Simulation summary

Q: What does DFT-r2SCAN give for Pd6PtAg5 (Immm)?
A: The plasma frequency is 4.18 eV, the rms Fermi velocity is 3.95 ×10⁵ m/s, the resistivity times mean free path is 13.4 ×10⁻¹⁶ Ω m², the lowest plasma frequency is 3.76 eV, the highest plasma frequency is 4.53 eV and the resistivity times mean free path along best axis is 11.4 ×10⁻¹⁶ Ω m².

Q: What does r²SCAN+rVV10 give for Fm-3m Cu(100) on C2/c Al2Ge2O7(100)?
A: The shortest distance across is 1.93 Å and the interface dipole is -2.62 eV.

Q: What does DFT-r2SCAN give for K2Ag2GeS4 (Fddd, No. 70) (at T = 300 K)?
A: The median speed (heat carriers along the worst direction) is 0.89 km/s and the median lifetime (heat carriers along the worst direction) is 3.9 ps.

Q: What does GW (G₀W₀@r²SCAN) give for tellurium disulfide (C2, No. 5) (under biaxial strain of +2.4% in the (100) plane)?
A: The theoretical smallest direct gap is 1.943 eV.

Task: estimate the r²SCAN with HSE06 band edges result for a boron vacancy in cristobalite-type boron arsenate (remark: further charges may be stable).
Answer: transition level above valence band (-2/-3) 5.01 eV and transition level below conduction band (-2/-3) 1.85 eV

Q: What does TM give for CoSiPt4 (Cmmm, No. 65)?
A: The volume is 13.8 Å³ per atom.

Q: What does DFT-HSE06 give for C36H20N10O10Pb2 (P-1, No. 2)?
A: The theoretical band gap is 3.63 eV.

Q: What does AFQMC on cohesion (against r²SCAN) give for rock-salt potassium chloride?
A: The correction by AFQMC to the cohesive energy is 0.07 eV per atom.